Within PBEsol, ZrTiV10 (C2/m) is found to have a conventional cell volume of 334.9 Å³ and a number of formula units Z of 2.
GaAlSb₂ (gallium aluminum antimonide) (No. 115) was studied in r2SCAN+rVV10, where its conventional cell volume equals 115.4 Å³, its number of formula units Z equals 1 and its volume per atom equals 28.85 Å³.
Within r2SCAN+rVV10, Au₃AgNi₂ intermetallic (No. 123) is found to have a conventional cell volume of 89.16 Å³ and a number of atoms in the cell of 6.
La₂TeSO₂ (No. 39) was studied in MACE-MPA-0 (machine-learned potential), where its conventional cell volume equals 516.0 Å³, its number of formula units Z equals 4 and its volume per atom equals 21.50 Å³.
Within HISS+SOC, Ruddlesden-Popper Rb₃Cd₂Cl₇ is found to have a conventional cell volume of 722.2 Å³, a number of atoms in the cell of 24 and a volume per atom of 30.09 Å³.
ScTiAl₆ intermetallic (No. 187) was studied in PBEsol, where its conventional cell volume (8 atoms) equals 129.7 Å³.
Within optB88-vdW, RbLi₂CuS₂ (rubidium lithium copper sulfide) (No. 139) is found to have a conventional cell volume of 264.4 Å³ and a number of atoms in the cell of 12.
MgPb₂ZnSe₄ (magnesium lead zinc selenide) (No. 111) was studied in PET-OMat-S (machine-learned potential), where its conventional cell volume equals 258.7 Å³ and its number of formula units Z equals 1.